Calculated properties

Task: estimate the DFT-PBE result for TiMoC (I-4m2).
Answer: DOS within ~0.2 eV of EF 0.596 states/eV per atom

Q: What does revPBE give for RuCoNiSi6 (#156) (+1.8% shear, axes [1-100] and [11-20])?
A: The DOS within ~0.2 eV of EF is 0.375 states/eV per atom.

Q: What does DFT-PBEsol give for 2H-metallic silver?
A: The DOS within ~0.2 eV of EF is 0.280 states/eV per atom, the average band velocity magnitude at EF is 13.34 10⁵ m/s, the direction-averaged Drude plasma frequency is 9.096 eV, the intraband plasma energy for polarisation parallel to the basal plane is 9.116 eV, the Drude plasma energy ħω_p along the c axis is 9.056 eV and the direction-averaged ρλ is 8.190 10⁻¹⁶ Ω m².
As measured, Ag (Fm-3m) has a plasma energy of 9 eV, a plasma energy of 9.1 eV (Drude, interband term separate) and a plasma energy of 9.2 eV (Drude fit with constant interband permittivity).

Task: estimate the DFT-PBE result for HfZrTi2N4 (#119).
Answer: DOS within ~0.2 eV of EF 0.394 states/eV per atom

Task: estimate the DFT-PBEsol result for boron monophosphide (#194).
Answer: DOS within ~0.2 eV of EF 0.268 states/eV per atom, average band velocity magnitude at EF 10.49 10⁵ m/s and energy relative to zinc blende 1115 meV atom⁻¹

Q: What does DFT-PBE give for LuRu2Si2 (I4/mmm)?
A: The DOS within ~0.2 eV of EF is 0.514 states/eV per atom.

Q: What does DFT (r2SCAN) give for gold (#225) (+2% biaxial strain in (001), no Poisson relaxation)?
A: The DOS within ~0.2 eV of EF is 0.277 states/eV per atom, the average band velocity magnitude at EF is 14.11 10⁵ m/s, the direction-averaged Drude plasma frequency is 8.953 eV, the intraband plasma energy for polarisation parallel to the basal plane is 8.952 eV, the Drude plasma energy ħω_p along the c axis is 8.956 eV and the direction-averaged ρλ is 8.739 10⁻¹⁶ Ω m².
Experimentally, unstrained Au (Fm-3m) has a plasma energy of 8.9 eV (Drude fit with constant interband permittivity), a plasma energy of 9 eV (Drude, interband term separate) and a plasma energy of 8.6 eV (Drude fit to optical data).

Q: What does DFT-PBEsol give for Ta2NbCN2 (#38)?
A: The DOS within ~0.2 eV of EF is 0.230 states/eV per atom, the G_VRH is 175.2 GPa, the Young's modulus (Voigt–Reuss–Hill average) is 442.1 GPa, the direction-averaged Drude plasma frequency is 3.719 eV, the direction-averaged ρλ is 19.19 10⁻¹⁶ Ω m² and the Poisson's ratio νH in the Hill approximation is 0.262.

Q: What does DFT-PBE give for breithauptite (nickel monoantimonide) (#194) (under 20 GPa pressure)?
A: The DOS within ~0.2 eV of EF is 0.384 states/eV per atom and the average band velocity magnitude at EF is 7.331 10⁵ m/s.

Q: What does PBE+D3(BJ) give for VReS2Te2 (#187) ((0001)-plane biaxial strain: -0.75%)?
A: The DOS within ~0.2 eV of EF is 0.509 states/eV per atom, the E(ε) − E(0) is 1.494 meV atom⁻¹ and the mean biaxial stress (tension positive) is -1.591 GPa.

Q: What does DFT (r2SCAN) give for rock-salt TiC (Fm-3m) (+2.4% biaxial strain in the (001) plane)?
A: The DOS within ~0.2 eV of EF is 0.132 states/eV per atom, the direction-averaged Drude plasma frequency is 3.701 eV, the intraband plasma energy for polarisation parallel to the basal plane is 3.710 eV, the Drude plasma energy ħω_p along the c axis is 3.682 eV, the direction-averaged ρλ is 24.72 10⁻¹⁶ Ω m² and the resistivity–mean free path product in the basal plane is 24.92 10⁻¹⁶ Ω m².

Task: estimate the optB86b-vdW result for CuIr (P4/mmm).
Answer: DOS within ~0.2 eV of EF 1.568 states/eV per atom, G_VRH 74.14 GPa, Young's modulus (Voigt–Reuss–Hill average) 201.6 GPa, elastic modulus C12 196.0 GPa, elastic modulus C13 206.6 GPa and elastic modulus C33 246.0 GPa

Task: estimate the WC result for LiAg (Pm-3m) (on the lattice of ScAg).
Answer: DOS within ~0.2 eV of EF 0.302 states/eV per atom

Task: estimate the WC result for Heusler YPd2In.
Answer: DOS within ~0.2 eV of EF 0.499 states/eV per atom and average band velocity magnitude at EF 6.655 10⁵ m/s

Q: What does revPBE give for NbIr3 (#221)?
A: The DOS within ~0.2 eV of EF is 0.409 states/eV per atom, the average band velocity magnitude at EF is 5.936 10⁵ m/s, the G_VRH is 198.0 GPa, the Young's modulus (Voigt–Reuss–Hill average) is 490.1 GPa, the elastic modulus C11 is 506.2 GPa and the elastic modulus C12 is 214.0 GPa.

Task: estimate the optB88-vdW result for fcc iridium (under 5 GPa pressure).
Answer: DOS within ~0.2 eV of EF 0.936 states/eV per atom and average band velocity magnitude at EF 7.791 10⁵ m/s

Task: estimate the DFT-PBEsol result for Na2Au (I4/mcm).
Answer: DOS within ~0.2 eV of EF 0.299 states/eV per atom, direction-averaged Drude plasma frequency 5.884 eV, intraband plasma energy for polarisation parallel to the basal plane 4.420 eV, Drude plasma energy ħω_p along the c axis 8.049 eV, direction-averaged ρλ 15.26 10⁻¹⁶ Ω m² and resistivity–mean free path product in the basal plane 23.71 10⁻¹⁶ Ω m²

Q: What does DFT-PBE give for NbRuMo2 (#225)?
A: The DOS within ~0.2 eV of EF is 1.229 states/eV per atom, the G_VRH is 91.49 GPa, the Young's modulus (Voigt–Reuss–Hill average) is 244.0 GPa, the elastic modulus C11 is 367.7 GPa, the elastic modulus C12 is 182.0 GPa and the elastic modulus C44 is 90.59 GPa.

Q: What does revPBE give for the (110) surface of VMn (Pm-3m) (6.0 Å film) (remark: doubtful)?
A: The DOS within ~0.2 eV of EF is 1.137 states/eV per atom.

Q: What does DFT-PBE give for WSeO6 (#123)?
A: The DOS within ~0.2 eV of EF is 0.490 states/eV per atom.

Q: What does revPBE give for LaAl4 (#139)?
A: The DOS within ~0.2 eV of EF is 0.505 states/eV per atom.

Q: What does DFT (LDA) give for L12 TaRh3 (Pm-3m)?
A: The DOS within ~0.2 eV of EF is 0.512 states/eV per atom and the average band velocity magnitude at EF is 5.491 10⁵ m/s.

Q: What does rev-vdW-DF2 give for a two-dimensional (2D) nanosheet of B2CTe?
A: The DOS within ~0.2 eV of EF is 0.264 states/eV per atom.

Task: estimate the DFT-PBE result for a two-dimensional (2D) nanosheet of ordered W0.5Mo0.5Te2 (#31) (3L).
Answer: DOS within ~0.2 eV of EF 0.242 states/eV per atom